First-principles data

Zn3Ti2N4 (P21/c) | r2SCAN | ρ 5.31 g/cm^3 | energy above the convex hull of competing phases 48 meV per atom | cohesive energy 4.56 eV/atom | DOS(EF) 0.03 per eV per atom
Pd3InAs3 (P63/mmc) | r2SCAN+rVV10 | ρ 8.30 g/cm^3 | energy above the convex hull of competing phases 242 meV per atom | cohesive energy 3.80 eV/atom | DOS(EF) 0.44 per eV per atom
amorphous Zr0.69Hf0.24Al0.07OxNy (N/(N+O) = 0.5) | r2SCAN+rVV10 (remark: a learned potential made the glass) | mass density 6.56 g/cm^3
Co2NbTe6 (C2/m) | r2SCAN | ρ 6.88 g/cm^3 | energy above the convex hull of competing phases 35 meV per atom | cohesive energy 3.54 eV/atom | DOS(EF) 0.26 per eV per atom